First-principles data

Compound & Symmetry & Functional & Energy above the convex hull [meV atom⁻¹] & Cohesion energy [eV atom⁻¹] & Mass per unit volume [g/cm^3] \\
\hline
Na3MnCr2S6 & C2/m, no. 12 & DFT (r2SCAN) & 18 & 3.81 & 3.22 \\